DFT results

| crystal | space group | functional | result |
|---|---|---|---|
| MoNbO5 | No. 38 | DFT-PBEsol | unit cell volume 187.1 Å³; number of formula units Z 2 |
| Fe4Rh5Zn | No. 123 | DFT-PBEsol | unit cell volume 130.5 Å³; number of atoms in the cell 10 |